Calculated properties

According to r2SCAN, CaCoIrP2 in I-4m2 has a mean atomic volume of 15.2 Å³ per atom.
At the r²SCAN with HSE06 band edges level, cobalt incorporated on the silicon sublattice in sinoite (Si2ON2) shows a ZPL energy for hole capture by the -2 charge state of 3.91 eV, a lattice relaxation energy for hole capture by the -2 charge state of 0.66 eV, an avg. phonon energy (h⁺ capture at q = -2) of 106 meV, a Huang–Rhys factor S (lower bound, hole capture, q = -2) of 6.3, a classical hole capture barrier from the configuration coordinate diagram (initial charge -2) of 3.95 eV and a free-to-bound emission peak (radiative hole capture, initial q = -2) of 3.24 eV.
At the r²SCAN + SOC level, TaAs2 in C2/m (remark: The undoped crystal's own electrons and holes change the coefficient by 10 μV/K or more up to 10²⁰ per cm³ at 300 K, up to 10²⁰ at 600 K and up to 10²¹ at 900 K, and the second set's often at heavier doping and lower temperature too. Those values, of which some even have their sign reversed, hang on the overlap, and on giving electrons and holes the same relaxation time. r2SCAN can close a real gap. HSE06 gives these bands no gap) shows a ni(300 K) of 1.1e+20 cm⁻³, a ni(600 K) of 1.6e+20 cm⁻³ and a ni(900 K) of 2.3e+20 cm⁻³.
At the LDA level, MnCoZn2 in I4/mmm shows a computed E_gap of 0.00 eV.